Formula; Symmetry; Theory; Elastic constant C44 [GPa]; Elastic constant C55 [GPa]; Elastic constant C66 [GPa]
orthorhombic BiMnAlO5; Pbam, No. 55; r2SCAN+U; 76.9; 96.8; 96.9